Crystal, Symmetry, Theory, Result
Ca-Cu-Zn compound Ca2CuZn, "R3m, No. 160", optPBE-vdW, volume of the unit cell (hexagonal axes) 336.2 Å³; number of atoms in the cell 12
Mg-Au-Cu compound Mg4AuCu, "I422, No. 97", r2SCAN, unit cell volume 226.3 Å³; number of atoms in the cell 12
YAlO3, Pnma, r2SCAN, unit cell volume 203.6 Å³; number of formula units Z 4
copper tungsten silicide (Cu5WSi4), "P4/mmm, No. 123", PET-OMat-S (machine-learned potential), unit cell volume (10 atoms) 131.1 Å³
Li-aegirine (LiFeSi2O6), "C2/c, No. 15", r²SCAN+U, unit cell volume 418.8 Å³; number of atoms in the cell 40; volume per atom 10.47 Å³
Al6Ge5, R-3c, r2SCAN, unit cell volume (hexagonal axes) 1327 Å³; number of atoms in the cell 66; volume per atom 20.11 Å³
SrCo2Ga2, I4/mmm, PBEsol, cell volume 173.3 Å³; number of formula units Z 2
B3AlPSb3, "R3m, No. 160", PBEsol, "unit-cell volume (hexagonal axes, Z = 3) 441.7 Å³"
ruthenium iron phosphide (RuFeP4), "P2/m, No. 10", r²SCAN+rVV10, unit-cell volume 81.25 Å³; number of formula units Z 1
TlNbO2Br2, "Amm2, No. 38", r²SCAN+rVV10, conventional cell volume (12 atoms) 276.7 Å³; volume per atom 23.06 Å³
LiAlTe2 (lithium aluminum telluride), "P3m1, No. 156", r²SCAN+rVV10, unit cell volume 104.9 Å³; number of atoms in the cell 4; volume per atom 26.23 Å³
rhombohedral cesium germanium trichloride, "R3m, No. 160", LAK, "unit cell volume (hexagonal axes, 15 atoms) 490.3 Å³"